Calculated properties

When zinc-blende gallium monoarsenide is calculated with GLLB-SC, the CBM effective mass is 0.04 m₀. Measurements on it find an electron mass of 0.068 m_e (zincblende, 300 K).
We ran r²SCAN+D4 on Bi(TeO3)F (space group P21/c) and found that its frequency of the lowest-lying optic mode at the zone centre is 33 cm-1, its maximum phonon frequency ω_max at Γ (with NAC) is 764 cm-1 and its minimum eigenvalue of the static dielectric tensor is 13.51.
We ran DFT (PBEsol) on cadmium metaarsenate (CdAs₂O₆) (space group P3̄1m, trigonal) (under 6 GPa) and found that its volumetric strain is -4.026 %.
We ran DFT (PBEsol) on TaTiRu2 (space group P4/mmm) and found that its C13 is 218.8 GPa, its C33 is 322.6 GPa, its C44 is 96.27 GPa, its orientationally averaged unscreened plasma frequency is 4.823 eV, its free-carrier plasma energy in the ab plane is 4.710 eV and its unscreened plasma frequency along c is 5.042 eV.